Calculated properties

- ordered Ba0.2Sr0.8O in I4/mmm: r²SCAN+rVV10 computed electronic band gap 2.58 eV